Calculated properties

Within r2SCAN+rVV10 with HSE06 band edges, the cubic YP (100)/tetragonal K2PtCl4 (111) contact (remark: this method failed a lab check: a barrier's change between two metals on one substrate) is found to have an electron barrier of 0.95 eV and a hole barrier of 2.12 eV.